| compound | symmetry | method | result |
|---|---|---|---|
| tetragonal BaTi<sub>2</sub>Sb<sub>2</sub> | I4/mmm | DFT-r2SCAN | unit cell volume 282.3 Å³; number of atoms in the cell 10 |
| tetragonal BaPb<sub>4</sub>O<sub>5</sub> | P4/n | HSEsol | unit cell volume 427.2 Å³; number of formula units Z 2 |
| orthorhombic Fe<sub>5</sub>O<sub>8</sub> | Pmna | r²SCAN+U | unit-cell volume 287.8 Å³; number of formula units Z 2 |
| orthorhombic YNiGa<sub>3</sub>Al | Cmcm | DFT-r2SCAN | unit cell volume (Z = 4) 402.0 Å³ |
| zinc-blende CdSe | F-43m | DFT-PBEsol | unit cell volume (Z = 4) 225.9 Å³ |
| tetragonal CoNi<sub>2</sub>Cu | P4/mmm | EAM (force field) | volume of the unit cell 44.76 Å³; number of atoms in the cell 4 |
| monoclinic ZrSn<sub>3</sub>O<sub>8</sub> | P2 | SevenNet-l3i5+D3(BJ) (machine-learned potential) | volume of the unit cell 147.9 Å³; number of atoms in the cell 12 |
| rhombohedral InAlO<sub>3</sub> | R3m | DFT-PBEsol | unit cell volume (hexagonal axes) 156.4 Å³; number of atoms in the cell 15; volume per atom 10.42 Å³ |